Within r2SCAN+U, PbBaRbF5 [Cc] is found to have a unit cell volume of 696.6 Å³ and a number of atoms in the cell of 32. YSH [P-6m2] was studied in r2SCAN, where its unit-cell volume (3 atoms) equals 45.49 Å³ and its volume per atom equals 15.16 Å³. Within r2SCAN, delta-Ni3Nb is found to have a volume of the unit cell (Z = 2) of 96.30 Å³. Within PBE, TbFeO3 (terbium orthoferrite) [Pnma] is found to have a unit cell volume (Z = 4) of 230.4 Å³ and a volume per atom of 11.52 Å³. CoFe4 [I4/mmm] was studied in PET-OMat-S (machine-learned potential), where its conventional cell volume equals 115.0 Å³ and its number of atoms in the cell equals 10. LuY2LaO6 [P3m1] was studied in SevenNet-l3i5 (machine-learned potential), where its conventional cell volume equals 142.7 Å³ and its number of formula units Z equals 1. Within PBEsol, Ca2TiRuO6 [Pmm2] is found to have a unit cell volume (Z = 1) of 114.7 Å³ and a volume per atom of 11.47 Å³. CdPb5Se3Te3 [P3m1] was studied in PBEsol, where its unit cell volume equals 354.4 Å³ and its number of formula units Z equals 1. Sr3Si2O7 [I4/mmm] was studied in r2SCAN, where its volume of the unit cell (24 atoms) equals 266.6 Å³. Within r2SCAN0, B2 sodium fluoride is found to have a unit cell volume of 21.30 Å³, a number of formula units Z of 1 and a volume per atom of 10.65 Å³. Within PBEsol, SrNiO3 [R-3m] is found to have a unit cell volume (hexagonal axes) of 162.1 Å³ and a number of formula units Z of 3. Within rev-vdW-DF2, ScLu2F9 [R-3] is found to have a unit cell volume (hexagonal axes) of 479.1 Å³ and a number of atoms in the cell of 36.